Computed values

Sc4RuRh [P4/mmm] was studied in r2SCAN meta-GGA, where its energy above hull equals 52 meV/atom, its cohesive energy equals 5.21 eV/atom and its density equals 5.34 g/cm³.